Calculated properties

According to DFT-r2SCAN, La3CoZn [C2/m, #12] has a DOS at EF of 0.68 per eV per atom.
At the DFT-r2SCAN level, BaCu2SiS4 [I222] (remark: signs depend on the cell's orientation) shows a second-harmonic generation coefficient d14 of 11.1 pm/V.
At the DFT-r2SCAN level, MgZn13 [Fm-3c, #226] shows an ε′(633 nm) of -28 and an Im(ε) at 633 nm of 55.
According to r2SCAN+rVV10, Mg(BC4N4)2·2H2O [I-42d] has a Vzz at the H nucleus of 3.47 ×10²¹ V/m², a (Vxx − Vyy)/Vzz at the H site of 0.14, a H NQCC (absolute value) of 0.240 MHz and a highest-frequency H NQR line of 0.188 MHz.